DFT results

compound	space group	theory	remark	result
Pb2HgSSe2	Imm2, #44	LDA	-	volume of the conventional unit cell (12 atoms) 294.9 Å³
TiFe2Cr	P4/mmm	r²SCAN	doubtful	cell volume V 51.33 Å³; number of formula units Z 1; volume per atom 12.83 Å³
InNbO3	P4mm, #99	MACE-MPA-0 (machine-learned potential)	doubtful: it relaxed to a cell whose proportions differ from the given one's by over 8%	unit cell volume 80.52 Å³; number of atoms in the cell 5; volume per atom 16.10 Å³
NiPt4Zn3	I4/mmm, #139	r²SCAN	-	volume of the conventional unit cell 222.2 Å³; number of atoms in the cell 16
ordered Mg0.75Zn0.25Se	Amm2, #38	PET-OMat-S (machine-learned potential)	-	unit cell volume 418.2 Å³; number of atoms in the cell 16
NaCu2S2	R3m	r²SCAN	-	unit cell volume (hexagonal axes, Z = 3) 259.9 Å³; volume per atom 17.33 Å³
Nb2CrW2	C2/m, #12	MACE-MPA-0 (machine-learned potential)	-	unit cell volume 320.5 Å³; number of atoms in the cell 20
Na3TlF6	R3, #146	r²SCAN	-	unit cell volume (hexagonal axes) 428.7 Å³; number of atoms in the cell 30; volume per atom 14.29 Å³
Sr2GaNbN4	P4mm, #99	PET-OMat-S (machine-learned potential)	-	unit-cell volume 124.1 Å³; number of atoms in the cell 8
Sn2SiS2Se4	P3m1, #156	HSE06+D3	-	unit cell volume (9 atoms) 214.2 Å³; volume per atom 23.80 Å³
In2SbAs	I-42d, #122	HSE06+D3	-	cell volume 483.4 Å³; number of formula units Z 4; volume per atom 30.21 Å³
ZnSO4	F-43m	LDA	-	unit-cell volume (Z = 4) 461.3 Å³
MgSnSb	P21/m	r²SCAN+rVV10	-	unit-cell volume 163.1 Å³; number of formula units Z 2
Ba2LuPdO6	Fm-3m, #225	r²SCAN	-	cell volume V (Z = 4) 566.8 Å³
CsInCl4	P42/nmc	PBEsol	-	volume of the conventional unit cell (12 atoms) 451.8 Å³
MoPO5	C2/c, #15	N12	-	unit cell volume 353.9 Å³; number of atoms in the cell 28
GdZrO4	C2/m	r²SCAN+rVV10	-	unit-cell volume 302.4 Å³; number of formula units Z 4
Cs2GeO2Se	Pbcm, #57	r²SCAN+rVV10	-	volume of the unit cell 648.5 Å³; number of formula units Z 4; volume per atom 27.02 Å³
KBa2BiO5	Immm	r²SCAN	-	unit cell volume 338.8 Å³; number of formula units Z 2
NaCl-type ThS	-	optB86b-vdW	-	unit cell volume (Z = 4) 184.8 Å³
Zn2SnS4	P-42m, #111	HSE06	-	conventional cell volume 157.8 Å³; number of atoms in the cell 7
SiHIF2	P-1, #2	r²SCAN+D4	-	cell volume (Z = 2) 212.5 Å³; volume per atom 21.25 Å³
ZrMnBe2B2	P-3m1, #164	r²SCAN	-	volume of the unit cell 58.92 Å³; number of formula units Z 1; volume per atom 9.820 Å³
In3BP3Sb	Amm2, #38	r²SCAN	-	conventional cell volume (16 atoms) 380.2 Å³; volume per atom 23.76 Å³
FeIn2SbO7	Imma, #74	r²SCAN+U	-	unit cell volume 511.7 Å³; number of atoms in the cell 44
ScPtCoIn	F-43m, #216	r²SCAN	-	volume of the unit cell 265.1 Å³; number of atoms in the cell 16
TiNbAl6	Cmmm, #65	PBEsol	-	unit cell volume 250.0 Å³; number of formula units Z 2; volume per atom 15.63 Å³
Li4MnNiGe2S8	Amm2, #38	PET-OMat-S (machine-learned potential)	-	unit cell volume 644.3 Å³; number of formula units Z 2; volume per atom 20.14 Å³
CdMnTe2	Cm, #8	PBE+U	-	unit-cell volume 280.1 Å³; number of formula units Z 2
SrAg2Zn2	I4/mmm, #139	SevenNet-l3i5 (machine-learned potential)	doubtful: it relaxed to a cell whose proportions differ from the given one's by over 8%	cell volume 221.3 Å³; number of formula units Z 2
Hf12Sn3TcO32	C2, #5	r²SCAN	-	unit-cell volume 1163 Å³; number of atoms in the cell 96
Lu2MnO4	Fd-3m, #227	r²SCAN	-	unit cell volume (56 atoms) 775.6 Å³